DFT results

When Sc3Mg2Ga4 [C2/m] is calculated with r²SCAN, the nearest neighbours (Ga–Ga) is 2.57 Å, the nearest neighbours (Mg–Ga) is 2.61 Å and the nearest neighbours (Sc–Ga) is 2.94 Å.
We ran r2SCAN+SOC on Ba2MnPtO6 [P-3m1] and found that its magnetic anisotropy constant is -1.03 MJ/m³ and its magnetic anisotropy energy is -0.93 meV per magnetic atom.